Simulation summary

Crystal	Symmetry	Functional	Remark	Result
AuPN2	I-42d	r²SCAN	-	unit cell volume 178.5 Å³; number of formula units Z 4
Ba₂Rh₂Zn	R3̄m, no. 166	r²SCAN	-	unit-cell volume (hexagonal axes) 497.8 Å³; number of formula units Z 3
sodium rhenate(VII)	I4₁/amd, no. 141	r2SCAN+rVV10	-	unit-cell volume (24 atoms) 357.8 Å³
SiGe3O8	C2	CHGNet 0.3.0 (machine-learned potential)	-	conventional cell volume 363.6 Å³; number of formula units Z 2
Cd₂Be₄Se₃S₃	P1, no. 1	GGA-PBEsol	-	unit cell volume (12 atoms) 221.8 Å³
Cu5SbAsO10	P1	GGA-PBEsol	doubtful	unit cell volume (Z = 1) 201.1 Å³
BaCuScSeS2	Cmcm	r²SCAN	-	unit cell volume (Z = 4) 542.9 Å³
Ti₂Zr₂N	P4/mmm, no. 123	PET-MAD-S 1.6 (machine-learned potential)	-	volume of the unit cell (5 atoms) 82.01 Å³
HgAl₂Se₂	C2/m, no. 12	GGA-PBEsol	-	unit cell volume (Z = 2) 266.8 Å³
Cs₂RbMg₃H₉	R3̄m, no. 166	WC	-	unit cell volume (hexagonal axes, 45 atoms) 712.7 Å³; volume per atom 15.84 Å³
MnMo₂Se₄S₂	Cc, no. 9	r2SCAN+rVV10	-	volume of the unit cell 708.1 Å³; number of atoms in the cell 36; volume per atom 19.67 Å³
BaGaF₆	R3̄m, no. 166	r²SCAN	-	unit-cell volume (hexagonal axes) 338.6 Å³; number of formula units Z 3